La2CuAl (Pmm2, no. 25) by PET-OMat-S (machine-learned potential) => cell volume V (4 atoms) 100.7 Å³
Ca4S3Se (Pm-3m, no. 221) by DFT-PBEsol => volume of the conventional unit cell 184.6 Å³, number of formula units Z 1, volume per atom 23.08 Å³
NbSSe (P-6m2, no. 187) by PBE+D3(BJ) => unit cell volume (Z = 2) 119.5 Å³, volume per atom 19.92 Å³
PbSe2O6 (P21/c, no. 14) by PBEsol+D3(BJ) => unit-cell volume 279.1 Å³, number of atoms in the cell 18, volume per atom 15.50 Å³
MgCrO2 (P4/mmm, no. 123) by MACE-MPA-0 (machine-learned potential) (remark: not the ground state) => unit cell volume 42.00 Å³, number of formula units Z 1
LiBaH3 (Pm-3m) by DFT-r2SCAN => unit cell volume (Z = 1) 63.95 Å³
WMoSi4 (C2/m) by MACE-MPA-0 (machine-learned potential) => unit cell volume 162.4 Å³, number of formula units Z 2
Zn3SeTe2 (C2/m, no. 12) by DFT-r2SCAN => volume of the unit cell (Z = 4) 530.6 Å³
InY2AlN4 (I-4, no. 82) by DFT-PBEsol => unit-cell volume 241.7 Å³, number of formula units Z 2, volume per atom 15.11 Å³
ZrTa3W8 (P3m1, no. 156) by DFT-HSE06 => conventional cell volume (12 atoms) 210.6 Å³
Ti3WFe2 (P4/mmm, no. 123) by EAM (force field) => conventional cell volume 90.01 Å³, number of formula units Z 1, volume per atom 15.00 Å³
Ca2ZnO2Br2 (C2/m, no. 12) by MACE-MPA-0 (machine-learned potential) => unit cell volume 277.6 Å³, number of formula units Z 2, volume per atom 19.83 Å³
FeRu4CoAl6 (Amm2) by DFT-PBEsol (remark: not the ground state) => unit cell volume (Z = 2) 305.2 Å³, volume per atom 12.72 Å³
BaPbTi2O6 (Pmm2) by DFT-PBEsol (remark: doubtful: it relaxed to a cell whose proportions differ from the given one's by over 8%) => cell volume V 126.8 Å³, number of atoms in the cell 10
TaMoN2 (P-6m2, no. 187) by DFT-r2SCAN => volume of the unit cell 82.88 Å³, number of atoms in the cell 8
NbV5Sn2 (P-4m2, no. 115) by DFT-r2SCAN => volume of the conventional unit cell (8 atoms) 125.4 Å³